{"compound": "RaSnO₃", "space_group": "Pm-3m", "method": "DFT (LDA)", "Voigt–Reuss–Hill shear modulus [GPa]": 101.6, "polycrystalline Young's modulus (Hill) [GPa]": 252.2, "C11 [GPa]": 295.2, "C12 [GPa]": 95.92, "C44 [GPa]": 102.9}
{"compound": "Nb₂TaAu₂", "space_group": "I4/mmm", "system": "with the lattice vectors of Nb₂VAu₂", "method": "PET-MAD-S 1.6 (machine-learned potential)", "Voigt–Reuss–Hill shear modulus [GPa]": 66.67, "polycrystalline Young's modulus (Hill) [GPa]": 180.3, "C11 [GPa]": 247.0, "C12 [GPa]": 201.0, "C13 [GPa]": 158.6, "C33 [GPa]": 298.5}
{"compound": "LiHg₂TlTe₄", "space_group": "Ama2", "method": "PET-OMAD-S (machine-learned potential)", "Voigt–Reuss–Hill shear modulus [GPa]": 10.29, "polycrystalline Young's modulus (Hill) [GPa]": 27.74, "largest normal-mode wavenumber at the simulation cell's Brillouin-zone center [cm⁻¹]": 379.7, "total energy with respect to the I-42m-ordered phase [meV per atom]": -0.342, "isotropic Poisson ratio (VRH)": 0.347, "longitudinal sound speed in the polycrystalline material [km s⁻¹]": 2.527}
{"compound": "TiNb₂Sn", "space_group": "P4₂/mmc", "method": "PET-OMat-S (machine-learned potential)", "remark": "doubtful: the cell is unstable against strain in DFT", "Voigt–Reuss–Hill shear modulus [GPa]": 25.14, "polycrystalline Young's modulus (Hill) [GPa]": 71.05, "C11 [GPa]": 190.8, "C12 [GPa]": 134.8, "C13 [GPa]": 95.64, "C33 [GPa]": 194.6}
{"compound": "ordered ScP₀.₈As₀.₂", "space_group": "Immm", "method": "SevenNet-l3i5 (machine-learned potential)", "Voigt–Reuss–Hill shear modulus [GPa]": 34.39, "polycrystalline Young's modulus (Hill) [GPa]": 91.76, "largest normal-mode wavenumber at the simulation cell's Brillouin-zone center [cm⁻¹]": 287.5, "isotropic Poisson ratio (VRH)": 0.334, "longitudinal sound speed in the polycrystalline material [km s⁻¹]": 6.136, "isotropic aggregate VS [km s⁻¹]": 3.063}
{"compound": "Ti₂Sn", "space_group": "P6₃/mmc", "method": "HSE03", "Voigt–Reuss–Hill shear modulus [GPa]": 70.72, "polycrystalline Young's modulus (Hill) [GPa]": 178.9, "C11 [GPa]": 234.8, "C12 [GPa]": 106.0, "C13 [GPa]": 47.10, "C33 [GPa]": 274.1}
{"compound": "Fe₂CoAlC", "space_group": "P4/mmm", "method": "DFT (LDA)", "remark": "doubtful", "Voigt–Reuss–Hill shear modulus [GPa]": 162.5, "polycrystalline Young's modulus (Hill) [GPa]": 406.3, "C11 [GPa]": 599.0, "C12 [GPa]": 122.0, "C13 [GPa]": 121.1, "C33 [GPa]": 520.9}
{"compound": "PbSi₅", "space_group": "C2/m", "method": "MACE-MPA-0 (machine-learned potential)", "Voigt–Reuss–Hill shear modulus [GPa]": 28.79, "polycrystalline Young's modulus (Hill) [GPa]": 75.80, "isotropic Poisson ratio (VRH)": 0.317, "longitudinal sound speed in the polycrystalline material [km s⁻¹]": 5.100, "isotropic aggregate VS [km s⁻¹]": 2.642, "Debye characteristic temperature from elastic data [K]": 308.1}
{"compound": "WPt", "space_group": "Pmma", "method": "PET-OMAD-S (machine-learned potential)", "Voigt–Reuss–Hill shear modulus [GPa]": 147.2, "polycrystalline Young's modulus (Hill) [GPa]": 380.6, "isotropic Poisson ratio (VRH)": 0.293, "longitudinal sound speed in the polycrystalline material [km s⁻¹]": 4.906, "isotropic aggregate VS [km s⁻¹]": 2.654, "Debye characteristic temperature from elastic data [K]": 357.1}
{"compound": "ordered In₀.₂₅Ga₀.₃₇₅Al₀.₃₇₅N", "space_group": "P3m1", "method": "PET-OMat-S (machine-learned potential)", "Voigt–Reuss–Hill shear modulus [GPa]": 92.63, "polycrystalline Young's modulus (Hill) [GPa]": 232.7, "C11 [GPa]": 288.6, "C12 [GPa]": 98.31, "C13 [GPa]": 81.86, "C33 [GPa]": 332.0}
{"compound": "ordered Hg₀.₂₅Zn₀.₇₅S₀.₅Se₀.₅", "space_group": "Pmm2", "method": "BEEF-vdW", "Voigt–Reuss–Hill shear modulus [GPa]": 23.10, "polycrystalline Young's modulus (Hill) [GPa]": 60.80, "isotropic Poisson ratio (VRH)": 0.316, "longitudinal sound speed in the polycrystalline material [km s⁻¹]": 3.999, "isotropic aggregate VS [km s⁻¹]": 2.075}
{"compound": "ordered InP₀.₈Sb₀.₂", "space_group": "I-4m2", "method": "PET-OMAD-S (machine-learned potential)", "Voigt–Reuss–Hill shear modulus [GPa]": 26.71, "polycrystalline Young's modulus (Hill) [GPa]": 69.66, "C11 [GPa]": 99.25, "C12 [GPa]": 30.76, "C13 [GPa]": 47.64, "C33 [GPa]": 82.60}
{"compound": "antiperovskite Sr₃SnO", "method": "AM05", "Voigt–Reuss–Hill shear modulus [GPa]": 37.75, "polycrystalline Young's modulus (Hill) [GPa]": 89.22, "C11 [GPa]": 92.09, "C12 [GPa]": 24.02, "C44 [GPa]": 40.45, "isotropic Poisson ratio (VRH)": 0.182}
{"compound": "V₄C₃", "space_group": "Cmmm", "method": "PET-MAD-S 1.6 (machine-learned potential)", "Voigt–Reuss–Hill shear modulus [GPa]": 151.1, "polycrystalline Young's modulus (Hill) [GPa]": 372.4, "isotropic Poisson ratio (VRH)": 0.233, "longitudinal sound speed in the polycrystalline material [km s⁻¹]": 8.660, "isotropic aggregate VS [km s⁻¹]": 5.112, "Debye characteristic temperature from elastic data [K]": 786.9}
{"compound": "CsClF", "space_group": "I4/mmm", "method": "PBEsol+D3", "Voigt–Reuss–Hill shear modulus [GPa]": 8.06, "polycrystalline Young's modulus (Hill) [GPa]": 21.46, "C11 [GPa]": 28.22, "C12 [GPa]": 16.37, "C13 [GPa]": 12.57}
{"compound": "SrPdCuAsSb", "space_group": "P4/nmm", "method": "PET-OMat-S (machine-learned potential)", "Voigt–Reuss–Hill shear modulus [GPa]": 22.31, "polycrystalline Young's modulus (Hill) [GPa]": 60.82, "C11 [GPa]": 103.1, "C12 [GPa]": 59.06, "C13 [GPa]": 57.11, "C33 [GPa]": 113.2}
{"compound": "Al₃NP₂", "space_group": "Imm2", "method": "DFT-PBEsol", "Voigt–Reuss–Hill shear modulus [GPa]": 57.16, "polycrystalline Young's modulus (Hill) [GPa]": 146.1, "isotropic Poisson ratio (VRH)": 0.278, "hardness (Vickers, empirical estimate) [GPa]": 8.631, "longitudinal sound speed in the polycrystalline material [km s⁻¹]": 8.390}
{"compound": "Ba₂PbMoO₆", "space_group": "C2/m", "method": "SevenNet-0 (machine-learned potential)", "Voigt–Reuss–Hill shear modulus [GPa]": 17.87, "polycrystalline Young's modulus (Hill) [GPa]": 50.59, "isotropic Poisson ratio (VRH)": 0.415, "longitudinal sound speed in the polycrystalline material [km s⁻¹]": 4.281, "isotropic aggregate VS [km s⁻¹]": 1.631, "Debye characteristic temperature from elastic data [K]": 215.7}
{"compound": "ordered Mg₂PtIn₀.₅Al₀.₅", "space_group": "P-6m2", "method": "PET-OMAD-S (machine-learned potential)", "Voigt–Reuss–Hill shear modulus [GPa]": 39.24, "polycrystalline Young's modulus (Hill) [GPa]": 102.8, "C11 [GPa]": 165.4, "C12 [GPa]": 97.50, "C13 [GPa]": 38.91, "C33 [GPa]": 144.7}
{"compound": "Co₂Cu₂NiAg", "space_group": "Cm", "system": "(2+2) SL", "method": "PET-OMat-S (machine-learned potential)", "Voigt–Reuss–Hill shear modulus [GPa]": 57.60, "polycrystalline Young's modulus (Hill) [GPa]": 153.2, "isotropic Poisson ratio (VRH)": 0.329, "longitudinal sound speed in the polycrystalline material [km s⁻¹]": 4.950, "isotropic aggregate VS [km s⁻¹]": 2.497, "Debye characteristic temperature from elastic data [K]": 360.8}
{"compound": "Ba₂HgTe₂F₂", "space_group": "P-4m2", "method": "SevenNet-0 (machine-learned potential)", "Voigt–Reuss–Hill shear modulus [GPa]": 11.95, "polycrystalline Young's modulus (Hill) [GPa]": 31.90, "C11 [GPa]": 51.41, "C12 [GPa]": 24.37, "C13 [GPa]": 25.51, "C33 [GPa]": 38.78}
{"compound": "Cs₄TaV₃N₈", "space_group": "P-4m2", "method": "MACE-MPA-0 (machine-learned potential)", "Voigt–Reuss–Hill shear modulus [GPa]": 30.66, "polycrystalline Young's modulus (Hill) [GPa]": 83.96, "isotropic Poisson ratio (VRH)": 0.369, "longitudinal sound speed in the polycrystalline material [km s⁻¹]": 5.304, "isotropic aggregate VS [km s⁻¹]": 2.416, "Debye characteristic temperature from elastic data [K]": 302.2}
{"compound": "titanium orthosilicate", "space_group": "I-4", "method": "DFT-PBEsol", "Voigt–Reuss–Hill shear modulus [GPa]": 25.97, "polycrystalline Young's modulus (Hill) [GPa]": 72.04, "C11 [GPa]": 145.5, "C12 [GPa]": 76.76, "C13 [GPa]": 95.10}
{"compound": "RbSc₅Te₂Se₆", "space_group": "Cm", "method": "PET-OMat-S (machine-learned potential)", "Voigt–Reuss–Hill shear modulus [GPa]": 18.56, "polycrystalline Young's modulus (Hill) [GPa]": 47.12, "largest normal-mode wavenumber at the simulation cell's Brillouin-zone center [cm⁻¹]": 281.0, "alloy formation enthalpy from the C2/m parent compounds RbSc₅Te₈ and RbSc₅Se₈ [meV per atom]": 10.64, "isotropic Poisson ratio (VRH)": 0.270, "longitudinal sound speed in the polycrystalline material [km s⁻¹]": 3.661}
{"compound": "Ba2CdSeO6", "space_group": "Fm-3m", "method": "DFT-PBEsol", "Voigt–Reuss–Hill shear modulus [GPa]": 62.76, "polycrystalline Young's modulus (Hill) [GPa]": 161.8, "C11 [GPa]": 215.6, "C12 [GPa]": 84.38, "C44 [GPa]": 60.94, "isotropic Poisson ratio (VRH)": 0.289}
{"compound": "Sc₄AgZn₂In", "space_group": "R-3m", "method": "PET-OMat-S (machine-learned potential)", "Voigt–Reuss–Hill shear modulus [GPa]": 31.78, "polycrystalline Young's modulus (Hill) [GPa]": 83.11, "C11 [GPa]": 131.4, "C12 [GPa]": 51.04, "C13 [GPa]": 34.81, "C33 [GPa]": 143.7}
{"compound": "BaNi₃", "space_group": "R-3m", "method": "MACE-MPA-0 (machine-learned potential)", "Voigt–Reuss–Hill shear modulus [GPa]": 32.47, "polycrystalline Young's modulus (Hill) [GPa]": 83.98, "C11 [GPa]": 168.4, "C12 [GPa]": 53.48, "C13 [GPa]": 15.13, "C33 [GPa]": 122.2}
{"compound": "magnesium orthovanadate", "space_group": "R-3m", "method": "PET-OMAD-S+D3(BJ) (machine-learned potential)", "Voigt–Reuss–Hill shear modulus [GPa]": 73.18, "polycrystalline Young's modulus (Hill) [GPa]": 183.9, "C11 [GPa]": 215.7, "C12 [GPa]": 70.91, "C13 [GPa]": 80.79, "C33 [GPa]": 238.7}
{"compound": "ScIn₂N₃", "space_group": "P-3m1", "method": "MACE-MPA-0 (machine-learned potential)", "Voigt–Reuss–Hill shear modulus [GPa]": 94.05, "polycrystalline Young's modulus (Hill) [GPa]": 236.6, "C11 [GPa]": 311.1, "C12 [GPa]": 106.6, "C13 [GPa]": 77.60, "C33 [GPa]": 319.3}
{"compound": "SrAs2S4", "space_group": "P1", "method": "MACE-MPA-0 (machine-learned potential)", "Voigt–Reuss–Hill shear modulus [GPa]": 8.46, "polycrystalline Young's modulus (Hill) [GPa]": 22.01, "isotropic Poisson ratio (VRH)": 0.300, "longitudinal sound speed in the polycrystalline material [km s⁻¹]": 3.058, "isotropic aggregate VS [km s⁻¹]": 1.634, "Debye characteristic temperature from elastic data [K]": 180.3}
{"compound": "MgCuHfO₄", "space_group": "Imma", "method": "MACE-MPA-0 (machine-learned potential)", "Voigt–Reuss–Hill shear modulus [GPa]": 52.70, "polycrystalline Young's modulus (Hill) [GPa]": 139.1, "isotropic Poisson ratio (VRH)": 0.320, "longitudinal sound speed in the polycrystalline material [km s⁻¹]": 5.463, "isotropic aggregate VS [km s⁻¹]": 2.812, "Debye characteristic temperature from elastic data [K]": 412.3}
{"compound": "silver gallium sulfide", "space_group": "P-4m2", "method": "DFT-r2SCAN", "Voigt–Reuss–Hill shear modulus [GPa]": 22.18, "polycrystalline Young's modulus (Hill) [GPa]": 60.12, "C11 [GPa]": 112.9, "C12 [GPa]": 31.45, "C13 [GPa]": 58.85, "experiment": "AgGaS2 (I-42d): shear modulus = 19 GPa, Young's modulus = 52 GPa"}